- RhCoMgGe (No. 216): DFT (r2SCAN) cell volume V (16 atoms) 212.3 Å³, volume per atom 13.27 Å³
- Ta2Ba3RaO9 (No. 143): DFT-PBEsol cell volume V 247.8 Å³, number of formula units Z 1, volume per atom 16.52 Å³
- CoZn3Te5 (No. 4): r2SCAN+rVV10 unit cell volume 1899 Å³, number of atoms in the cell 72, volume per atom 26.37 Å³
- Bi2Si3S9 (No. 176): rev-vdW-DF2 volume of the conventional unit cell 727.6 Å³, number of formula units Z 2